DFT results

Q: What does the study of a defect (r2SCAN, against HSE06's band edges) give for Na on Sr's site in Sr2Bi2O2S3 (C2/m)?
A: The impurity formation energy for a Fermi level at the center of the band gap is 0.70 eV.